| Crystal | Symmetry | System | Method | Remark | Electron effective mass m* [m₀] |
|---|---|---|---|---|---|
| C6H3CsN2O6 | P-1 | - | r²SCAN+rVV10 | - | 3.60 |
| BaTiSn$_2$O$_6$ | P4mm | - | DFT (PBEsol) | doubtful | 0.73 |
| MgSn$_2$O$_3$ | C2/m | biaxial ε$_∥$ = -3%, (001) plane | rev-vdW-DF2 | - | 0.59 |
| C$_3$H$_{10}$N$_2$O$_5$ | Pna2$_1$ | - | r²SCAN+rVV10 | - | 4.60 |
| ordered KTaSe$_{0.5}$S$_{1.5}$ | P3m1 | - | DFT (PBEsol) | - | 0.73 |
| ordered BeHg$_{0.5}$Zn$_{0.5}$Te$_2$ | P3m1 | - | r²SCAN+D3(BJ) | doubtful | 0.46 |
| PbIn2SnCl6 | R3 | - | r²SCAN+rVV10 | - | 1.00 |
| ordered BaZn$_{0.5}$Hg$_{0.5}$O$_2$ | P2/m | 1:1 superlattice | DFT (PBEsol) | - | 0.61 |